Computed values

## Pb2Hg3Zn3S8 in P3m1
PBE results
unit-cell volume: 417.8 Å³
number of formula units Z: 1

## Eu2O2(SO4) in C2/c
rVV10 results
unit cell volume (36 atoms): 459.7 Å³

## Rb₂Pt₃Te₄ in No. 69
r2SCAN+rVV10 results
unit-cell volume (36 atoms): 1114 Å³

## NiCu2 in P-3m1
CHGNet 0.3.0 (machine-learned potential) results
volume of the conventional unit cell: 34.22 Å³
number of atoms in the cell: 3

## ordered In₀.₇₅Ga₀.₂₅N in No. 6
GFN1-xTB (tight binding) results
cell volume: 128.9 Å³
number of atoms in the cell: 8

## Pb₂Cd(BO₃)₂ in No. 12
r2SCAN results
unit cell volume: 283.4 Å³
number of atoms in the cell: 22

## CuAgIn2Se2Te2 in P1
PET-OMat-S (machine-learned potential) results
unit-cell volume (8 atoms): 239.6 Å³

## yttrium monocarbide in No. 63
SevenNet-l3i5 (machine-learned potential) results
unit cell volume (8 atoms): 123.3 Å³